Simulation summary

Compound	Space group	Method	Unit cell volume [Å³]	Number of formula units Z	Volume per atom [Å³]
Zr3Ta3C	Fd-3m, #227	DFT-PBEsol	1992	16	17.79